Computed values

When Ag2 Se3 Sn1 (phase not stated) is measured, the band gap is 0.81 eV (293 K, photoelectric gap, photoconductivity). Ag2 Se3 Sn1 (space group Imm2) was studied in HSE06, where its theoretical bandgap equals 0.11 eV.
Within r2SCAN with HSE06 band edges, a vacancy on the Cu sublattice in Ca1 Cu2 O4 (space group I4_1/a) (in equilibrium with the host's decomposition products) (remark: further charges may be stable) is found to have a charge-state +2 formation energy (E_F at the VB maximum) of 1.26 eV, a charge-state +1 formation energy (E_F at the VB maximum) of 2.00 eV, a charge-state 0 formation energy (E_F at the VB maximum) of 4.03 eV, a charge-state -1 formation energy (E_F at the VB maximum) of 5.93 eV, a charge-state -2 formation energy (E_F at the VB maximum) of 8.88 eV and a charge-state -3 formation energy (E_F at the VB maximum) of 11.46 eV.
In the lab, CoCl2 (R-3m) shows an ordered moment of 3.1 μB (rhombohedral, for Co, neutron diffraction). CdCl2-type CoCl2 (space group R-3m) was studied in PBE+U, where its spin moment per Co atom equals 2.63 Bohr magnetons.
Ag1 Ca1 La1 Te3 (space group P2_1/m) was studied in HSE06, where its theoretical bandgap equals 1.35 eV.
W on Al's site in amorphous Al2SiO5 was studied in HSE06 (remark: this method failed its lab check; a learned potential made the glass; HSE06 spreads holes too much in silica), where its site-to-site standard deviation of the ε(+2/+1) transition level relative to the valence band maximum equals 0.26 eV, its site-to-site standard deviation of the ε(+1/0) transition level relative to the valence band maximum equals 0.36 eV and its site-to-site standard deviation of the ε(0/-1) transition level relative to the valence band maximum equals 0.32 eV.
Ag2 Rb2 S4 Zr1 (space group C222) was studied in r2SCAN+rVV10 shifted to the HSE06 gap, where its index of refraction for a-polarized light (589 nm) equals 2.32, its refractive index at 589 nm for light polarized along b equals 2.25 and its refractive index n in the crystallographic c direction at λ = 589 nm equals 2.32.
the GeO2(0001) (quartz type)/Pd(001) interface was studied in r2SCAN+rVV10 with HSE06 band edges, where its E_c − E_F at the interface equals 0.53 eV.
Within r2SCAN+U, a neutral vacancy on the O sublattice in Ca1 Mo1 O3 (space group Pnma) (under oxygen-rich conditions, 8d position at fractional coordinates 0.21, 0.55, 0.69) is found to have a change in total magnetic moment of 0.0 Bohr magnetons.
Within HSE06 + SOC, holes in B2 Rh2 Sr1 (space group Fddd) is found to have a maximum power factor divided by relaxation time at room temperature of 2.1 ×10¹⁰ W/(m K² s), a maximum power factor divided by relaxation time at 600 K of 11 ×10¹⁰ W/(m K² s) and a maximum power factor divided by relaxation time at 900 K of 20 ×10¹⁰ W/(m K² s).
A Cl substitutional on O in Mg4 O9 Sb2 (space group P-3c1) (Wyckoff position 12g (0.03, 0.35, 0.91), chemical potential limit giving the lowest defect formation energy) was studied in r2SCAN with HSE06 band edges (remark: further charges may be stable), where its charge-state +1 formation energy (E_F at the VB maximum) equals -0.59 eV and its charge-state -1 formation energy (E_F at the VB maximum) equals 8.37 eV.
Co1 Mn2 O4 Si1 (space group Cm) was studied in r2SCAN+U and HSE06, where its elastic constant C44 equals 23.3 GPa, its elastic constant C55 equals 48.0 GPa, its elastic constant C66 equals 43.4 GPa, its elastic constant C15 equals -5.5 GPa, its elastic constant C25 equals -2.9 GPa and its elastic constant C35 equals 5.6 GPa.
Within r2SCAN+U, Cl6 I2 Na3 U1 (space group C2/m) is found to have a formation energy per atom of -1.74 eV per atom.
Li on Hg's site in HgGa4P4Se (space group R3m) (in the growth that favours it most) was studied in r2SCAN with HSE06 band edges, where its charge-state 0 formation energy (E_F at the VB maximum) equals 0.89 eV and its charge-state -1 formation energy (E_F at the VB maximum) equals 0.94 eV.
Within HSE06, an oxygen–zirconium divacancy in monoclinic ZrO2 (space group P2_1/c) (remark: the host may rearrange around v_O–v_Zr(+1); the host may rearrange around v_Zr(-1); v_Zr can rearrange into a lower defect) is found to have a binding energy E_b (V_O•• + V_Zr′ → (V_O-V_Zr)•, positive = bound) of 1.84 eV.
An Au substitutional on Hg in ordered Hg0.25Zn0.75O (space group Pmn2_1) (1-in-4 replacement) was studied in r2SCAN+D4, where its net spin magnetic moment per cell equals 0.996 Bohr magnetons and its max. atomic spin moment m_s equals 0.287 Bohr magnetons.
Ba2NiAgZn6 (space group Fm-3m) was studied in r²SCAN, where its ε″ (interband, 3 eV) equals 11 and its ε″ (interband, 5 eV) equals 4.8.
Within r2SCAN+rVV10, Sn and Zr on each other's sites in S3 Sn1 Zr1 (space group Pnma) (charge: 0) is found to have a formation energy of a pair of neighbouring anti-site defects of 2.17 eV.
Within PBEsol, Mo4 Nb5 (space group P-3m1) is found to have a B_0 of 225 GPa.
Within HSE06 + SOC, electrons in Ag1 In1 Te3 Zn1 (space group Cm) is found to have a maximum S²σ/τ at room temperature for abs(S) ≥ 100 μV/K of 1.2 ×10¹⁰ W/(m K² s) and a maximum S²σ/τ at 600 K for abs(S) ≥ 100 μV/K of 3.7 ×10¹⁰ W/(m K² s).
Within PET-OMat-S (machine-learned potential), filled β-cristobalite-type CsTaN2 (space group Fd-3m) is found to have a longitudinal acoustic velocity (polycrystalline average) of 4.743 km/s, a polycrystalline transverse sound velocity of 2.177 km/s and a Debye temperature from elastic wave velocities of 258.8 K.
Ba4 Pd1 Si3 (space group Pmm2) was studied in r²SCAN, where its spectral position of the reflectivity minimum equals 480 nm and its reflectivity at the dip wavelength equals 39 %.
Within r²SCAN, Cu1 Mg1 Pt1 Y1 (space group F-43m) is found to have an absorption cross section per unit volume of a small sphere in water from 400 to 700 nm of 35 μm²/μm³ and an absorption cross section per unit volume of a small sphere in water from 700 to 1350 nm of 3.9 μm²/μm³.
In1 K2 Li1 Se1 Te1 (space group I2_12_12_1) was studied in r²SCAN, where its lowest optical phonon frequency at Γ (imaginary shown as negative) equals -109.7 cm-1.
Within r²SCAN, Rh1 Ru1 Y4 (space group C2/c) is found to have a partial DOS of Y 4d states at E_F per eV and Y atom of 0.68, a partial DOS of Ru 4d states at E_F per eV and Ru atom of 0.19 and a partial DOS of Rh 4d states at E_F per eV and Rh atom of 0.19.
Within r2SCAN + SOC, electrons in ordered Ba0.5Ca0.5Te (space group R-3m) is found to have a S (900 K, doping 1e+18 cm⁻³) of -633 μV K⁻¹, a S (900 K, doping 1e+19 cm⁻³) of -435 μV K⁻¹, a S (900 K, doping 1e+20 cm⁻³) of -242 μV K⁻¹ and a S (900 K, doping 1e+21 cm⁻³) of -87 μV K⁻¹.
MgZn2Cl6 (space group C2/m) was studied in HSE06+BSE, where its binding energy of the lowest zero-momentum exciton equals 1.365 eV, its energy of the first bright exciton equals 5.343 eV and its BSE refractive index at 589 nm equals 1.933.
TiPt2Si6 (space group P-3m1) was studied in PET-OMat-S (machine-learned potential), where its elastic stiffness coefficient c44 equals 36.16 GPa, its ν_H equals 0.359, its longitudinal acoustic velocity (polycrystalline average) equals 5.066 km/s, its polycrystalline transverse sound velocity equals 2.376 km/s and its Debye temperature from elastic wave velocities equals 313.4 K.
tetragonal TiAl3(001) with a hexagonal Zr5Ge3(10-10) overlayer was studied in r2SCAN+rVV10, where its W_sep equals 3.40 J/m2, its minimum interfacial distance equals 2.71 Å and its contact potential difference V_CPD equals 0.05 eV.
Within MACE-MPA-0 (machine-learned potential), Co1 Hf2 V3 (space group R-3m) is found to have an elastic stiffness coefficient c44 of 49.57 GPa, a ν_H of 0.355, a longitudinal acoustic velocity (polycrystalline average) of 4.667 km/s, a polycrystalline transverse sound velocity of 2.211 km/s and a Debye temperature from elastic wave velocities of 296.3 K.
Within r2SCAN shifted to the HSE06 gap, K2 O6 Te1 Zr1 (space group Fm-3m) is found to have an optical absorption edge at 10 μm⁻¹ (direct transitions only) of 5.90 eV, an α_dir(589 nm) of 0.00 per μm and an ideal solar cell efficiency η (thickness L = 0.5 μm, direct absorption) of 0.0 %.
Within r2SCAN + SOC, electrons in Bi2Cu2O2SeS (space group P4mm) (remark: The undoped crystal's own electrons and holes change the coefficient by 10 μV/K or more up to 10¹⁹ per cm³ at 600 K and up to 10¹⁹ at 900 K, and the second set's often at heavier doping and lower temperature too. Those values hang on the gap, and on giving electrons and holes the same relaxation time. r2SCAN usually makes a gap too narrow. HSE06 gives these bands a gap of 0.82 eV) is found to have a S (300 K, doping 1e+18 cm⁻³) of -321 μV K⁻¹, a S (300 K, doping 1e+19 cm⁻³) of -152 μV K⁻¹ and a S (300 K, doping 1e+20 cm⁻³) of -73 μV K⁻¹.
Ba2CaSe3 (space group P-3m1) was studied in r2SCAN+rVV10, where its B_0 equals 44 GPa.